First-principles data

| crystal | space group | case | theory | result |
|---|---|---|---|---|
| BaRh₂In₅(011) surface | Immm | terminated by Ba over In and, on the other side, terminated by In over Rh | DFT (r2SCAN) | averaged surface energy E_surf 0.91 J m-2; mean tensile surface stress τ (in-plane average) 0.7 N/m |
| Sc₄Pd₃Cu(001) surface | P4/mmm | terminated by Cu over Sc and, on the other side, terminated by Sc over Pd, Sc, Pd, Sc and Pd | DFT (r2SCAN) | averaged surface energy E_surf 1.73 J m-2; mean tensile surface stress τ (in-plane average) 1.0 N/m |
| MgAgAu4 | C2/m | (001) surface, ending in MgAu2 over AgAu2 and, on the other side, ending in AgAu2 over MgAu2 | DFT (r2SCAN) | averaged surface energy E_surf 0.87 J m-2; mean tensile surface stress τ (in-plane average) 2.1 N/m |
| Nb6Zn7 | R-3m | (10-11) surface, ending in Nb over Zn and, on the other side, ending in Nb over 2 Zn | DFT (r2SCAN) | averaged surface energy E_surf 2.19 J m-2; mean tensile surface stress τ (in-plane average) 1.8 N/m |
| Zr₃Ni₂PdAl₃(112̄1) surface | P6̄2m | terminated by PdAl over Zr and, on the other side, terminated by 2 Ni over 2 Zr | DFT (r2SCAN) | averaged surface energy E_surf 1.85 J m-2; mean tensile surface stress τ (in-plane average) 1.6 N/m |
| Sr₆Ni₅O₁₅(101̄1) surface | R32 | terminated by SrO over Ni and, on the other side, terminated by O over O and SrNi | r2SCAN+U | averaged surface energy E_surf 1.08 J m-2; offset of the empty surface band minimum below the bulk CBM 0.28 eV; mean tensile surface stress τ (in-plane average) 0.7 N/m |
| La₄ZnGa₃(101) surface | I4/mmm | terminated by Zn over La and, on the other side, terminated by La over Ga, La, Ga, La and Ga | DFT (r2SCAN) | averaged surface energy E_surf 0.97 J m-2; mean tensile surface stress τ (in-plane average) 1.1 N/m |
| Na₂In(001) surface | C222₁ | terminated by half a layer of Na over Na, Na and In | DFT (r2SCAN) | averaged surface energy E_surf 0.39 J m-2; mean tensile surface stress τ (in-plane average) 0.4 N/m |